DFT results

Within r2SCAN meta-GGA, Fe₃NbTaCa (I4/mmm, tetragonal) (same cell size and shape as CaTaNbRu₃) is found to have a density of states within about 0.4 eV of the Fermi level of 1.032 states/eV per atom, a spin polarisation near the Fermi level of -29.69 % and a largest spin moment on one atom of 2.246 μB.
Within HSE06+D3(BJ), 1T'-WTe₂ (P2₁/m, monoclinic) is found to have a density of states within about 0.4 eV of the Fermi level of 0.143 states/eV per atom.
Sn₄HgCd₃S₄ (Cm, monoclinic) (+1% strain applied along the [001] axis) was studied in DFT (PBEsol), where its density of states within about 0.4 eV of the Fermi level equals 0.234 states/eV per atom, its energy relative to the unstrained cell equals 0.295 meV/atom and its uniaxial stress, positive in tension equals 0.339 GPa.
Within DFT (PBEsol), In₃AsSb₂ (P3̄m1, trigonal) (P3̄m1 ordering, 33% unlike pairs) is found to have a density of states within about 0.4 eV of the Fermi level of 0.526 states/eV per atom.